Calculated properties

Within optB86b-vdW, hcp Mg (P63/mmc, no. 194) is found to have a volume of the unit cell (2 atoms) of 45.48 Å³ and a volume per atom of 22.74 Å³.
Ba8Pd2PtAu (P2/m) was studied in r²SCAN, where its volume of the unit cell equals 547.4 Å³ and its number of atoms in the cell equals 12.
BaAgAs (P4/nmm, no. 129) was studied in r²SCAN, where its volume of the unit cell (Z = 2) equals 164.8 Å³.
Within r²SCAN, CuGeP2 (Fdd2, no. 43) is found to have a volume of the unit cell (Z = 8) of 593.7 Å³.
SrIr2GeAs (I4mm, no. 107) was studied in r²SCAN, where its volume of the unit cell (Z = 2) equals 200.0 Å³ and its volume per atom equals 20.00 Å³.
Within GGA-PBEsol, HgAl2Te4 (C2, no. 5) is found to have a volume of the unit cell of 442.6 Å³, a number of atoms in the cell of 14 and a volume per atom of 31.61 Å³.
Within optB88-vdW, TiCrC (P3m1, no. 156) is found to have a volume of the unit cell (3 atoms) of 33.67 Å³.
Within GGA-PBEsol, cubic Laves phase ScCo2 is found to have a volume of the unit cell (24 atoms) of 306.7 Å³ and a volume per atom of 12.78 Å³.
Within r2SCAN+rVV10, Rb3Ac2ThS6 (C2/m, no. 12) is found to have a volume of the unit cell of 742.1 Å³ and a number of formula units Z of 2.
Within r2SCAN+rVV10, ScAs3S6 (C2/m, no. 12) is found to have a volume of the unit cell (Z = 4) of 926.8 Å³.
Within r²SCAN, Ni3ZrS4 (Pm-3n) is found to have a volume of the unit cell of 245.1 Å³, a number of formula units Z of 2 and a volume per atom of 15.32 Å³.
Within AM05, NiAu3In2 (P-3m1, no. 164) is found to have a volume of the unit cell (Z = 1) of 102.9 Å³.
Within r²SCAN, WPt4Cu3 (I4/mmm, no. 139) is found to have a volume of the unit cell of 224.2 Å³ and a number of formula units Z of 2.
Within PET-OMat-S (machine-learned potential), Na2LiTlCl6 (Fm-3m) is found to have a volume of the unit cell (40 atoms) of 1069 Å³.
MgGe2I6 (C2/m, no. 12) was studied in r2SCAN+rVV10, where its volume of the unit cell equals 635.5 Å³ and its number of atoms in the cell equals 18.
Within PET-OMat-S (machine-learned potential), CaAl2Si2 (P-3m1) is found to have a volume of the unit cell of 106.2 Å³ and a number of formula units Z of 1.
Within GFN1-xTB (tight binding), SnPb2Si13 (P-42m) is found to have a volume of the unit cell of 393.5 Å³ and a number of formula units Z of 1.
CsGeI2Br (Pmmm, no. 47) was studied in PET-OMAD-S (machine-learned potential), where its volume of the unit cell (Z = 1) equals 186.3 Å³.
SnSiO3 (P2/c, no. 13) was studied in HSE, where its volume of the unit cell equals 908.4 Å³ and its number of formula units Z equals 12.
Ga2AsN (P-4m2, no. 115) was studied in MS-B86bl, where its volume of the unit cell (Z = 1) equals 66.70 Å³.
Within MACE-MPA-0 (machine-learned potential), TaVN2 (P4/mmm, no. 123) (remark: not the ground state) is found to have a volume of the unit cell (4 atoms) of 39.12 Å³ and a volume per atom of 9.781 Å³.
NiAs-type PtSn (P63/mmc) was studied in PET-MAD (a learned potential that was trained on r2SCAN), at its own relaxed structure and not DFT's, where its volume of the unit cell equals 81.04 Å³ and its number of formula units Z equals 2.
Within HSE, orthorhombic LaInO3 is found to have a volume of the unit cell (20 atoms) of 279.6 Å³ and a volume per atom of 13.98 Å³.
Within r2SCAN+U, NiMnAl2O6 (R3, no. 146) is found to have a volume of the unit cell (hexagonal axes, 30 atoms) of 269.4 Å³.